Holes in TiGeTe4 in Cmc21 was studied in r2SCAN with spin–orbit coupling (remark: The undoped crystal's own electrons and holes change the coefficient by 10 μV/K or more up to 10¹⁸ per cm³ at 300 K, up to 10¹⁹ at 600 K and up to 10²⁰ at 900 K, and the second set's often at heavier doping and lower temperature too. Those values hang on the gap, and on giving electrons and holes the same relaxation time. r2SCAN usually makes a gap too narrow), where its maximum PF/τ at 300 K with a Seebeck coefficient of at least 100 μV/K in magnitude equals 4.3 ×10¹⁰ W/(m K² s). Within r²SCAN, strontium niobium oxynitride in Ima2 is found to have an average high-frequency dielectric constant ε_∞ of 8.19. Nb2S2IBr in Imm2 was studied in r2SCAN+rVV10 shifted to the HSE06 gap, where its calculated absorption threshold measured from the band-gap energy equals 0.00 eV, its lowest photon energy with direct absorption coefficient α_dir ≥ 10 μm⁻¹ equals 1.45 eV and its η_max of an ideal 0.5 μm thick solar cell (direct transitions only) equals 28.8 %. Within HSE03, the (010) face of Pb3SnS4 in C2/m (4.1 Å film) is found to have a CBM depth below vacuum of 3.02 eV.